{"formula": "CdGaON", "sg": "Pca21", "xc": "BSE on r2SCAN", "X-ray linear dichroism (XLD) at the nitrogen K edge [Mb]": 1.03, "energy of the first N K-edge peak below the conduction band minimum (BSE) [eV]": -1.3}